Computed values

1. Zn4Co3Fe (space group P4/mmm, #123): SevenNet-l3i5 (machine-learned potential) cell volume V (Z = 1) 98.88 Å³